First-principles data

crystal; space group; system; method; remark; result
AgTiHf2N; P4/mmm; -; r2SCAN meta-GGA; -; mean spins with what they induce (Ti) 0.82 μB
magnesium silicon nitride; Pmc2_1; -; r2SCAN meta-GGA; -; formation energy -1.30 eV per atom
zinc-blende boron phosphide; F-43m; point defect Si_{P}; the study of a defect (r2SCAN, against HSE06's band edges); -; defect's formation energy in mid-gap, under the growth that favours it 0.77 eV
Sc2Sr2O5; P4/mmm; -; HSE06 hybrid DFT; -; computed band gap 3.50 eV
Rb2Al2O9P2; P-1; -; r2SCAN shifted to the HSE06 gap; -; "refractive index at 589 nm (at 13° from a) 1.53; refractive index at 589 nm (at 25° from b) 1.53; refractive index at 589 nm (at 44° from c) 1.54"
GaPt2Ca2; C2/c; -; r2SCAN meta-GGA; -; "highest phonon frequency 241 cm-1; mean phonon frequency 136 cm-1; Debye temperature of the mean phonon frequency 261 K; widest phonon gap 0 cm-1; zero point energy 25.3 meV/atom; isochoric specific heat at 298 K 0.222 J/(g K)"
α-alumina; R-3c; (Zr_{Al}–C_{O}) defect complex; HSE06 hybrid DFT; "C_O–Zr_Al(+5) may not be converged; the host may rearrange around C_O–Zr_Al(+5); C_O(+4) may not be converged"; binding energy (positive if they attract) (C_O(+4) + Zr_Al(+1) → C_O–Zr_Al(+5)) -1.26 eV
Al6BAs7; R3m; -; PET-MAD-S 1.6 (machine-learned potential); -; bulk modulus 73 GPa
WMoS4; Amm2; Mo vacancy; r2SCAN+rVV10 with HSE06 band edges; further charges may be stable; "transition level above valence band (0/-1) 0.45 eV; transition level below conduction band (0/-1) 1.08 eV; transition level above valence band (-1/-2) 0.87 eV; transition level below conduction band (-1/-2) 0.66 eV; transition level above valence band (-2/-3) 1.39 eV; transition level below conduction band (-2/-3) 0.14 eV"
PdCo2Ta2; P4/mbm; -; r2SCAN meta-GGA; -; "elastic constant (C11) 354 GPa; elastic constant (C12) 151 GPa; elastic constant (C13) 158 GPa; elastic constant (C33) 365 GPa; elastic constant (C44) 111 GPa; elastic constant (C66) 123 GPa"
Fr2As2P; Fmmm; -; r2SCAN+rVV10; -; "mean Bader basin volume (Fr) 45.3 Å³; mean Bader basin volume (As) 34.0 Å³; mean Bader basin volume (P) 34.6 Å³"
In2Ca6O; Fm-3m; -; SevenNet-l3i5 (machine-learned potential); -; bulk modulus 30 GPa
MgIn2Te4; I-4; -; r2SCAN+rVV10; -; "computed least direct gap 1.70 eV; computed band gap with spin-orbit coupling 1.43 eV"
TlSb4F13; I-4; -; r2SCAN meta-GGA; -; "shear modulus 9.3 GPa; Young's modulus 24.4 GPa; Poisson ratio 0.32; density 5.20 g/cm³; hydrostatic bulk modulus 21.4 GPa; universal anisotropy index 1.3"
TbLiO2; Pnma; evaluated at temperature T = 300 K; r2SCAN meta-GGA; -; "lattice thermal conductivity (a) 6.0 W/(m K); lattice thermal conductivity (b) 6.5 W/(m K); lattice thermal conductivity (c) 4.5 W/(m K)"
ordered Sr0.75Ca0.25Te; Cmmm; -; r2SCAN+rVV10; -; isochoric specific heat at 298 K 0.240 J/(g K)
Th2IrI2; C2/m; -; r2SCAN+rVV10; -; "quadrupole coupling size (I) 53.7 MHz; highest NQR line (I) 15.7 MHz"
In2ZnCa4; R-3m; -; r2SCAN meta-GGA; -; formation energy -0.37 eV per atom
MgPd (110) (Pm-3m) on Mo2N (101) (I4_1/amd); -; -; r2SCAN+rVV10; -; "shortest distance across 2.47 Å; contact potential 0.48 eV"
C11H24BrNO2; P-1; -; r2SCAN+rVV10; -; "elastic constant (C44) 5.3 GPa; elastic constant (C55) 4.2 GPa; elastic constant (C66) 7.1 GPa; elastic constant (C14) 0.5 GPa; elastic constant (C15) -1.0 GPa; elastic constant (C16) 2.3 GPa"
La2H2Te2SeS; Pm; -; MACE-MPA-0 (machine-learned potential); -; "shear modulus (Hill average) 13.04 GPa; Young's modulus (Hill average) 32.96 GPa; highest zone-centre vibration of the computed cell 2175 cm⁻¹; Poisson's ratio (Hill average) 0.264; longitudinal speed of sound in a polycrystal 2.899 km/s; transverse speed of sound in a polycrystal 1.643 km/s"
Sn6PoSe5; C2/m; -; r2SCAN+rVV10; -; "mean Bader charge (Sn) 0.85 e; mean Bader charge (Po) -0.54 e; mean Bader charge (Se) -0.91 e"
potassium diuranate; P2_1/c; -; r2SCAN meta-GGA; without LO-TO splitting; highest zone-center phonon frequency 776 cm⁻¹
PdPtAgTa; I-4m2; at the lattice parameters of TaRhPtPd; optPBE-vdW; -; "density of states within about 0.2 eV of the Fermi level 0.948 states/eV per atom; mean Fermi velocity 2.325 10⁵ m/s"
Ta(NH3)3F5; P21/c; -; r2SCAN+rVV10 and r2SCAN; -; "electron Frohlich coupling 9.92; hole Frohlich coupling 10.8; mean longitudinal polar phonon 48 meV"
ScCo2CsCl8; C2/m; -; r2SCAN+U+rVV10; -; "nearest neighbours (Co–Cl) 2.21 Å; nearest neighbours (Sc–Cl) 2.47 Å; nearest neighbours (Cs–Cl) 3.49 Å"
PtTaS4; P2/m; -; HSE03; -; computed band gap 0.00 eV
Cu2GdSi2; I4/mmm; (103) surface plane, outermost layer Cu, subsurface Si; r2SCAN meta-GGA; -; moment within spheres of topmost atoms (Gd) 7.08 μB
Ti in contact with BP (110); -; -; r2SCAN with HSE06 band edges; "this method failed a lab check: a barrier's change between two contacts on one III–V crystal; this method failed a lab check: a barrier's change between two nitrides or other such compounds on Si or Ge"; "electron barrier 0.89 eV; hole barrier 1.06 eV"
LiHCO3; P-1; -; r2SCAN+rVV10; -; "hole density of states mass 5.3 m_e; effective density of valence states at 300 K 3e+20 per cm³; distance to the next valence band 0.59 eV"
AlFeOsTi; F-43m; -; DFT (PBEsol); -; volume 13.1 Å³ per atom
ordered K0.5Na0.5MgAs; P4mm; -; r2SCAN meta-GGA; -; volume 25.0 Å³ per atom